First-principles data

LaAl [Cmcm]; DFT-r2SCAN; unit cell volume 425.0 Å³; number of atoms in the cell 16